| crystal | space group | case | functional | remark | result |
|---|---|---|---|---|---|
| wurtzite AlN | P63mc | Mg on Al's site next to O on N's site | PBE0 | - | transition level above valence band (+1/0) 0.46 eV |
| NO2BF4 | P21/c | - | r2SCAN+rVV10 | - | field gradient Vzz (B) 0.022 ×10²¹ V/m²; field gradient's asymmetry (B) 0.95; quadrupole coupling size (B) 0.022 MHz; highest NQR line (B) 0.012 MHz; field gradient Vzz (N) -0.48 ×10²¹ V/m²; field gradient's asymmetry (N) 0.36 |
| Ni5Si | Cm | - | r2SCAN | - | nearest neighbours (Ni–Si) 2.35 Å; nearest neighbours (Ni–Ni) 2.42 Å |
| amorphous AgSiS (atomic ratio Ag:Si:S = 8:29:63) | - | - | r2SCAN+rVV10 | a learned potential made the glass; this method failed its lab check; its conductivities tend to be low | Allen-Feldman thermal conductivity at 300 K 0.301 W/(m K); thermal diffusivity at 300 K 0.206 mm²/s |
| Ti2YS4I | P4/mmm | (101) facet, t_film = 12.4 Å | PBEsol | - | calculated band gap 0.0 eV |
| Mn2La2O5 | Pbam | - | r2SCAN | - | largest spin moment on one atom 3.859 μB |
| HfSe2 | R-3m | - | r2SCAN+rVV10 | - | nearest neighbours (Hf–Se) 2.67 Å |
| La7Te8 | P4332 | - | r2SCAN+rVV10 | - | shear modulus 26 GPa; Young's modulus 67 GPa |
| amorphous SiC:H (64 at.% Si, 11 at.% C and 25 at.% H, 2.160 g/cm3) | - | - | r2SCAN+rVV10 | a learned potential made the glass; the alloy has partly unmixed | pressure 1.2 GPa |
| Mn2Sr3O6 | R-3c | 600 K | r2SCAN+U | - | median free path (heat carriers) 14 nm; median speed (heat carriers) 3.3 km/s; median lifetime (heat carriers) 3.4 ps |
| Fr5I2Cl3 | C2/m | - | r2SCAN+rVV10 | - | energy above hull 72 meV/atom; density 4.84 g/cm³; formation energy with spin-orbit coupling -1.982 eV/atom |
| Cs2CuSe2O8 | P-1 | - | r2SCAN shifted to the HSE06 gap | - | onset of direct absorption at 1 per μm 4.19 eV; calculated onset above band gap 0.02 eV; onset of direct absorption at 10 per μm 5.17 eV; direct absorption at 589 nm 0.00 per μm; efficiency of an ideal solar cell 0.5 μm thick by direct absorption 0.0 % |
| SnRb2O2 | P-1 | - | r2SCAN | - | energy above hull 0.0 meV/atom; cohesive energy 3.60 eV/atom; density 4.34 g/cm³; formation energy with spin-orbit coupling -1.513 eV/atom |
| Ni7Co2 | P-31m | (10-10) facet, CoNi2-terminated, with CoNi2 beneath | r2SCAN | - | work function 4.3 eV |
| SnCdCu2Se2S2 | Fmm2 | - | r2SCAN | - | electrons per atom (filled shells, Cu 3d) 9.8; band centre from the valence band top (filled shells, Cu 3d) -1.82 eV; electrons per atom (filled shells, Cd 4d) 10; band centre from the valence band top (filled shells, Cd 4d) -8.97 eV; electrons per atom (filled shells, Sn 5s) 1.3; band centre from the valence band top (filled shells, Sn 5s) -8.81 eV |
| wurtsalt ZnZrN2 | P3m1 | interstitial H | DD-RSH-CAM | - | transition level above valence band (+1/-1) 2.50 eV; transition level below conduction band (+1/-1) 0.89 eV |